Computed values

According to GGA-PBEsol, L10 PdNi (remark: doubtful) has a formation enthalpy of 0.08 eV per atom.

At the r²SCAN+rVV10 level, ordered Sn0.25Ge0.75S (Pm) shows a formation enthalpy of -0.33 eV per atom.

At the MS2 level, VY2AsO8 (I-4m2) shows a formation enthalpy of -2.87 eV per atom.

At the r²SCAN level, Ag3SbTe4 (C2/m) shows a formation enthalpy of -0.07 eV per atom.

According to r²SCAN+rVV10, ordered Cs0.5Rb2.5O (Amm2) has a formation enthalpy of -0.85 eV per atom.

According to OFR2, Ta3GeC (Cmcm) (remark: doubtful: it includes the strain energy of another functional's geometry) has a formation enthalpy of -0.55 eV per atom.

At the GGA-PBEsol level, Mg2GeS4 (I-42m) shows a formation enthalpy of -0.96 eV per atom.

At the r²SCAN level, Y2SiO4(CO3) (P-1) shows a formation enthalpy of -3.11 eV per atom.